DFT results

α-strontium phosphate (space group R-3m), temperature: 300 by Boltzmann equation in the hybrid HSE06 => mean lattice thermal conductivity in HSE06 at 300 K 1.5 W/(m K), lattice thermal conductivity in its worst direction at 300 K by the Boltzmann equation in HSE06 1.39 W/(m K), ratio of the best direction's lattice thermal conductivity to the worst's at 300 K by the Boltzmann equation in HSE06 1.24, mean width of the phonons, as a share of their frequency, at 300 K by the Boltzmann equation in HSE06 5.46 %, share of the lattice thermal conductivity that is tunnelling between modes at 300 K by the Boltzmann equation in HSE06 27.06 %